Computed values

DFT (r2SCAN) run on face-centered cubic Nb finished: volume of the unit cell (4 atoms) = 75.77 Å³
r²SCAN+rVV10 run on Ac3SnC (Pm-3m) finished: unit-cell volume (5 atoms) = 159.8 Å³
MACE-MPA-0 (machine-learned potential) run on tetragonal Fe2CoPt (P4mm) finished: volume of the unit cell (Z = 3) = 154.8 Å³
DFT-PBEsol run on trigonal Pd3In2 (P-3m1) finished: volume of the unit cell (Z = 1) = 92.31 Å³
DFT-PBE run on trigonal TaSiC2 (P3m1) finished: unit cell volume = 99.86 Å³, number of formula units Z = 2
DFT (r2SCAN) run on orthorhombic Ag2Se (P2_12_12_1) finished: unit cell volume = 241.4 Å³, number of atoms in the cell = 12
hybrid DFT (HSE06) run on Pd2NiGe4 (R-3m) finished: conventional cell volume (hexagonal axes, Z = 3) = 342.5 Å³, volume per atom = 16.31 Å³
HSE06+D3 run on α-AgGaO2 (R-3m) finished: volume of the conventional unit cell (hexagonal axes, Z = 3) = 140.4 Å³, volume per atom = 11.70 Å³
DFT (r2SCAN) run on trigonal Cu2SnP2 (P-3m1) finished: unit cell volume (5 atoms) = 83.74 Å³
DFT (r2SCAN) run on orthorhombic LiAgAu2Ti2O6 (Ama2) finished: volume of the conventional unit cell = 584.6 Å³, number of formula units Z = 4
PET-OMat-S (machine-learned potential) run on monoclinic NaAgGe2H6 (Pm) finished: cell volume = 152.3 Å³, number of formula units Z = 1, volume per atom = 15.23 Å³
DFT (r2SCAN) run on orthorhombic Mg3Ga2Al (Ibam) finished: unit-cell volume = 470.8 Å³, number of formula units Z = 4
PET-OMAD-S (machine-learned potential) run on tetragonal CdHg4S5 (I-4) finished: unit cell volume = 504.0 Å³, number of formula units Z = 2, volume per atom = 25.20 Å³
DFT (r2SCAN) run on tetragonal Ta5NbSi4 (P4/m) finished: unit cell volume = 156.9 Å³, number of formula units Z = 1, volume per atom = 15.69 Å³
r²SCAN+D3(BJ) run on monoclinic ordered Hf0.5Zr0.5S2 (P2/m) finished: unit-cell volume = 137.7 Å³, number of atoms in the cell = 6, volume per atom = 22.95 Å³
r²SCAN+rVV10 run on tetragonal Ag2ZnGeTe4 (I-4) finished: cell volume V = 479.5 Å³, number of formula units Z = 2, volume per atom = 29.97 Å³